First-principles data

We ran LAK on SrPdP in P-6m2 and found that its unit cell volume is 68.68 Å³ and its number of formula units Z is 1. When Ga2TeS in Ima2 is calculated with DFT-PBEsol, the unit cell volume is 374.5 Å³ and the number of atoms in the cell is 16. We ran DFT-r2SCAN on NaLi3SiO4 in P42 and found that its unit cell volume (36 atoms) is 366.1 Å³. When KInS2 in C2 is calculated with DFT-PBEsol, the unit cell volume is 543.6 Å³ and the number of formula units Z is 4. When MgPH2Br in I212121 is calculated with DFT-r2SCAN, the unit cell volume (Z = 4) is 469.6 Å³ and the volume per atom is 23.48 Å³. When MgHf2Ti in P4/mmm is calculated with MACE-MPA-0 (machine-learned potential), the unit cell volume (4 atoms) is 83.89 Å³. When Sr2HfSe4 in P21/m is calculated with DFT-PBEsol, the unit cell volume is 411.6 Å³ and the number of atoms in the cell is 14. When In3AlBi4 in P-43m is calculated with DFT-r2SCAN, the unit cell volume is 295.0 Å³ and the number of formula units Z is 1. When AgScF6 in P21/c is calculated with r²SCAN+rVV10, the unit cell volume (16 atoms) is 218.7 Å³. We ran DFT (LDA) on Pd4GeSi3 in Pm and found that its unit cell volume is 116.7 Å³ and its number of atoms in the cell is 8. We ran DFT-PBEsol on PtCu2 in Fm-3m and found that its unit cell volume (Z = 4) is 186.1 Å³ and its volume per atom is 15.51 Å³. We ran DFT-PBE on LiGaSe2 in R3m and found that its unit cell volume (hexagonal axes, 12 atoms) is 290.3 Å³. We ran DFT-r2SCAN on Cd2ZnO3 in Imm2 and found that its unit cell volume (12 atoms) is 175.4 Å³. We ran PET-OMat-S (machine-learned potential) on BaAgBi in P63/mmc and found that its unit cell volume is 206.2 Å³ and its number of formula units Z is 2. We ran r²SCAN+D3(BJ) on ScSnTe3 in P-31m and found that its unit cell volume (10 atoms) is 333.8 Å³. We ran r²SCAN+rVV10 on Ra2PrInTe5 in Cmc21 and found that its unit cell volume is 1398 Å³ and its number of formula units Z is 4. When YAlO3 in R-3c is calculated with DFT-PBEsol, the unit cell volume (hexagonal axes, 30 atoms) is 302.1 Å³. We ran DFT-r2SCAN on alpha-praseodymium metaborate and found that its unit cell volume is 412.8 Å³ and its number of atoms in the cell is 40. When C14H22N2NiO4S4 in P-1 is calculated with r²SCAN+rVV10, the unit cell volume is 460.6 Å³ and the number of atoms in the cell is 47. We ran PET-OMat-S (machine-learned potential) on Zn3HgSSeTe2 in Fmm2 and found that its unit cell volume is 1744 Å³ and its number of formula units Z is 8. We ran DFT-r2SCAN on Sr2CdF6 in P-62m and found that its unit cell volume is 121.2 Å³ and its number of atoms in the cell is 9. We ran HSE06+D3 on SO2Cl2 in Fdd2 and found that its unit cell volume (Z = 8) is 891.9 Å³. When YCoRuSi2 in I-4m2 is calculated with DFT-r2SCAN, the unit cell volume (Z = 2) is 155.4 Å³. We ran LAK on BaAuInGe2 in I-4m2 and found that its unit cell volume is 260.0 Å³ and its number of formula units Z is 2. When WAlN2 in P3m1 is calculated with SevenNet-0 (machine-learned potential), the unit cell volume (4 atoms) is 46.54 Å³. We ran vdW-DF2 on half-Heusler LaPdBi and found that its unit cell volume (Z = 4) is 370.6 Å³ and its volume per atom is 30.88 Å³. We ran DFT-PBE on Sm4FeIn in F-43m and found that its unit cell volume is 2585 Å³ and its number of formula units Z is 16. We ran SevenNet-0 (machine-learned potential) on CoCu2Al4 in R-3m and found that its unit cell volume (hexagonal axes, Z = 3) is 289.3 Å³. When MgCd2Zn3O6 in R3 is calculated with r²SCAN+rVV10, the unit cell volume (hexagonal axes, Z = 3) is 468.6 Å³. We ran PET-OMAD-S (machine-learned potential) on CdIn in P-6m2 and found that its unit cell volume is 47.21 Å³ and its number of formula units Z is 1. We ran SCAN on chalcostibite copper antimony disulfide and found that its unit cell volume is 333.8 Å³ and its number of atoms in the cell is 16. When Ga2AlBN2As2 in P3m1 is calculated with RPBE+D3, the unit cell volume (8 atoms) is 119.7 Å³.